Calculated properties

crystal; space group; functional; transverse speed of sound in a polycrystal [km/s]; elastic Debye temperature [K]
Ta3WCo6; P1, no. 1; PET-OMat-S (machine-learned potential); 2.233; 316.7
BeCu2SnSe3S; P1, no. 1; SevenNet-0 (machine-learned potential); 2.007; 242.9
FeAuBi3; P21/m; GGA-PBEsol; 1.321; 153.0
Ba3MgO4; Pm-3m, no. 221; LDA; 2.841; 356.9
Sn3PbTe4; Pm-3m; GGA-PBEsol; 2.063; 215.4